{"formula": "monoclinic AgGe2AsS6", "sg": "C2/c", "xc": "r2SCAN", "C11 [GPa]": 62.9, "C12 [GPa]": 15.5, "C13 [GPa]": 23.1, "C22 [GPa]": 45.7, "C23 [GPa]": 23.7, "C33 [GPa]": 77.7}
{"formula": "triclinic SnIn6Mg2", "sg": "P-1", "xc": "r2SCAN", "C11 [GPa]": 62.1, "C12 [GPa]": 36.7, "C13 [GPa]": 33.6, "C22 [GPa]": 58.2, "C23 [GPa]": 38.4, "C33 [GPa]": 62.0}
{"formula": "Fe4CoPt3", "sg": "I4/mmm", "xc": "r2SCAN", "C11 [GPa]": 254, "C12 [GPa]": 166, "C13 [GPa]": 180, "C33 [GPa]": 290, "C44 [GPa]": 84.2, "C66 [GPa]": 76.6}
{"formula": "triclinic C7H9AgF4O4S2", "sg": "P-1", "xc": "r2SCAN+rVV10", "C11 [GPa]": 24.4, "C12 [GPa]": 11.6, "C13 [GPa]": 15.6, "C22 [GPa]": 22.7, "C23 [GPa]": 11.9, "C33 [GPa]": 32.7}
{"formula": "monoclinic Zn4Ag3Cu2", "sg": "C2/m", "xc": "r2SCAN", "C11 [GPa]": 144, "C12 [GPa]": 116, "C13 [GPa]": 86.6, "C22 [GPa]": 124, "C23 [GPa]": 103, "C33 [GPa]": 145}
{"formula": "rhombohedral Fe12As5", "sg": "R32", "xc": "r2SCAN", "C11 [GPa]": 186, "C12 [GPa]": 110, "C13 [GPa]": 89.9, "C33 [GPa]": 159, "C44 [GPa]": 57.9, "C14 [GPa]": -10.0}
{"formula": "triclinic CuSnN2H12O6", "sg": "P-1", "xc": "r2SCAN+rVV10", "C11 [GPa]": 83.8, "C12 [GPa]": 23.3, "C13 [GPa]": 21.7, "C22 [GPa]": 83.3, "C23 [GPa]": 27.4, "C33 [GPa]": 81.7}
{"formula": "monoclinic V4CaO6", "sg": "P21/m", "xc": "r2SCAN+U", "C44 [GPa]": 85.0, "C55 [GPa]": 113, "C66 [GPa]": 77.3, "C15 [GPa]": -1.7, "C25 [GPa]": 0.2, "C35 [GPa]": -10.9}
{"formula": "cubic InHfCu2", "sg": "Fm-3m", "xc": "r2SCAN", "C11 [GPa]": 180, "C12 [GPa]": 115, "C44 [GPa]": 81.6}
{"formula": "FeAl5", "sg": "I4/mcm", "xc": "r2SCAN", "C11 [GPa]": 179, "C12 [GPa]": 43.2, "C13 [GPa]": 46.8, "C33 [GPa]": 240, "C44 [GPa]": 38.6, "C66 [GPa]": 50.3}
{"formula": "triclinic Sb2H3P3O9", "sg": "P-1", "xc": "r2SCAN", "C44 [GPa]": 13.6, "C55 [GPa]": 11.4, "C66 [GPa]": 16.5, "C14 [GPa]": -4.2, "C15 [GPa]": 6.2, "C16 [GPa]": -1.6}
{"formula": "Ba4Gd2Cd3S10", "sg": "Cmc21", "xc": "r2SCAN+rVV10", "C11 [GPa]": 105, "C12 [GPa]": 32.4, "C13 [GPa]": 38.8, "C22 [GPa]": 70.8, "C23 [GPa]": 39.7, "C33 [GPa]": 74.5}
{"formula": "cubic Zn4NbHf", "sg": "F-43m", "xc": "r2SCAN", "C11 [GPa]": 248, "C12 [GPa]": 79.8, "C44 [GPa]": 76.7}
{"formula": "tetragonal Sn6Rh4Y", "sg": "I-42m", "xc": "r2SCAN", "C11 [GPa]": 206, "C12 [GPa]": 70.4, "C13 [GPa]": 78.3, "C33 [GPa]": 222, "C44 [GPa]": 53.3, "C66 [GPa]": 37.1}
{"formula": "tetragonal RhRu4Ti5", "sg": "P4/mmm", "xc": "r2SCAN", "C11 [GPa]": 405, "C12 [GPa]": 139, "C13 [GPa]": 132, "C33 [GPa]": 417, "C44 [GPa]": 88.2, "C66 [GPa]": 88.9}
{"formula": "Mg2Ga5Al2", "sg": "P-1", "xc": "r2SCAN", "C44 [GPa]": 21.4, "C55 [GPa]": 20.8, "C66 [GPa]": 20.2, "C14 [GPa]": 7.1}